hexagonal Ba3IrC3N3 [P6_3/m] / PET-MAD-S 1.6 (machine-learned potential) / volume of the unit cell 430.5 Å³ / number of formula units Z 2